Simulation summary

Cu-Ag compound CuAg5 [Cmmm, No. 65] by GGA-PBEsol => average DOS within approximately ±0.2 eV of the Fermi level 0.284 states/eV per atom
MgPb4SSe4 [I4/m, No. 87] by BEEF-vdW => atomic volume 28.5 Å³/atom
HfZn2 [P63/mmc] by r²SCAN => mass density 10.34 g/cc, cohesive energy E_c 3.39 eV atom⁻¹, total density of states (TDOS) at E_F 0.217 per eV per atom
barium hafnium arsenide (Ba4HfAs4) [P42/nmc, No. 137], at T = 300 K by r²SCAN+rVV10 => size of cubic forces relative to harmonic forces in per cent for classical thermal motion 19, percentage contribution of four-phonon processes to the scattering of heat-carrying phonons 7, coherence contribution to lattice thermal conductivity in percent 11
Sc-Hf-Fe-Ni compound ScHfFeNi [P4mm, No. 99] by r²SCAN => plasma energy 3.79 eV, RMS Fermi velocity 4.34 ×10⁵ m/s, ρλ 15.6 ×10⁻¹⁶ Ω m², minimum plasma energy ħω_p 3.57 eV, largest intraband plasma frequency 3.90 eV, ρλ product along the best axis 14.7 ×10⁻¹⁶ Ω m²
magnesium nickel phosphide (MgNi6P4) [P-6m2, No. 187] by r²SCAN => heat of formation -0.54 eV atom⁻¹
SrPd(SeO3)2 [C2/c] by r²SCAN => atomic volume 15.9 Å³/atom
B3In3N4P2 [P3m1, No. 156] by r²SCAN+rVV10 => atomic volume 12.8 Å³/atom
copper magnesium oxide (Cu2Mg2O3) [I41/amd, No. 141] by r²SCAN => mass density 4.20 g/cc, energy above the lowest-energy combination of other phases 249 meV/atom, cohesive energy E_c 4.49 eV atom⁻¹
La6NO5 [C2/m, No. 12], neutral O monovacancy (site 1 of 3), 36-atom host supercell, chemical potentials taken from the elemental phases by HSE06 (remark: doubtful: it includes the strain energy of another functional's geometry) => energy of formation 6.35 eV
melt-quenched amorphous Si0.94B0.06OxNy (N/(N+O) = 0.35) by r²SCAN+rVV10 (remark: a learned potential made the glass; the cells have voids) => specific heat capacity in the harmonic approximation at 100 K 0.220 J g⁻¹ K⁻¹, specific heat capacity in the harmonic approximation at 150 K 0.372 J g⁻¹ K⁻¹, specific heat capacity in the harmonic approximation at 200 K 0.507 J g⁻¹ K⁻¹, specific heat capacity in the harmonic approximation at 250 K 0.623 J g⁻¹ K⁻¹, specific heat capacity in the harmonic approximation at room temperature 0.722 J g⁻¹ K⁻¹, specific heat capacity in the harmonic approximation at 400 K 0.873 J g⁻¹ K⁻¹
As2Ca2Fe2N [C2/m, No. 12] by r²SCAN => distance to the convex hull 0.0 meV/atom, cohesive energy E_c 4.32 eV atom⁻¹, mass density 4.75 g/cc
barium hafnium fluoride (Ba3HfF10) [Cmcm, No. 63], substitutional S impurity at the F site, 8g site at (0.16, 0.6, 0.25), under growth conditions most favorable to the defect by r²SCAN with HSE06 band edges (remark: further charges may be stable) => formation energy in the +3 charge state with the Fermi level at the valence band maximum -6.66 eV, formation energy in the +2 charge state with the Fermi level at the valence band maximum -4.12 eV, formation energy in the +1 charge state with the Fermi level at the valence band maximum -1.35 eV, formation energy in the 0 charge state with the Fermi level at the valence band maximum 2.21 eV, formation energy in the -1 charge state with the Fermi level at the valence band maximum 6.64 eV
Sr-Mg-Cu-Ga compound SrMgCuGa2 [Imm2, No. 44] by r²SCAN => ħω_p (intraband, unscreened) 5.19 eV, smallest principal value of unscreened ħω_p 4.68 eV, energy of the lowest-lying plasmon 12.20 eV, −Re(ε)/Im(ε) at a wavelength of 633 nm 0.05, solar energy absorption of an opaque layer 38 %, daylight transmittance of a 10 nm film 22 %
lithium cadmium vanadate (LiCdVO4) [Cmcm, No. 63] by r²SCAN+U => magnetic moment 0.00 μB/atom
Br5ClIn6 [Immm, No. 71] by HSE06 => theoretical minimum direct energy gap 1.43 eV, theoretical electronic band gap E_g with SOC included 1.33 eV